First-principles data

| Compound | Symmetry | Case | Theory | Remark | Result |
|---|---|---|---|---|---|
| ScWN3 | P21/m, #11 | tungsten self-interstitial | r2SCAN with HSE06 band edges | further charges may be stable | (4+/3+) thermodynamic transition level above the valence band edge 1.46 eV; (4+/3+) thermodynamic transition level below the conduction band edge 1.12 eV |
| Ag6MgF8 | R-3, #148 | electrons | HSE06+SOC | - | peak thermoelectric power factor per relaxation time at 300 K 3.0 ×10¹⁰ W/(m K² s); peak thermoelectric power factor per relaxation time at 600 K 8.3 ×10¹⁰ W/(m K² s); peak thermoelectric power factor per relaxation time at 900 K 15 ×10¹⁰ W/(m K² s) |
| TiTaC2 | P4/mmm, #123 | Ti 2p3/2 core level | HSE06 | - | binding energy with respect to EF 454.17 eV |
| ZrCu3Al2 | P6/mmm | - | r2SCAN | - | real dielectric function ε1(633 nm) -2.4; imaginary permittivity ε″ at 633 nm 13 |
| SnTaF7 | P21/m | electrons | HSE06+SOC | - | peak thermoelectric power factor per relaxation time at 300 K 6.2 ×10¹⁰ W/(m K² s); peak thermoelectric power factor per relaxation time at 600 K 11 ×10¹⁰ W/(m K² s); peak thermoelectric power factor per relaxation time at 900 K 11 ×10¹⁰ W/(m K² s) |
| HfSSe | P3m1, #156 | -1% biaxial strain in the (0001) plane | r2SCAN+D3(BJ) | - | energy relative to the unstrained structure 2.455 meV/atom; mean in-plane stress σ∥ (positive = tensile) -1.685 GPa |
| PdSnSe3 | C2/m, #12 | - | r2SCAN+rVV10 | - | formation energy relative to the convex hull 46 meV/atom; cohesive energy per atom 3.58 eV per atom; crystallographic density Dx 5.80 g/cm^3; formation energy with SOC -0.368 eV per atom |
| Ag2GaS3 | Cc, #9 | - | r2SCAN | - | single-axis rms displacement u_rms (Ag, 0 K) 0.052 Å; single-axis rms displacement u_rms (Ga, 0 K) 0.047 Å; single-axis rms displacement u_rms (S, 0 K) 0.055 Å |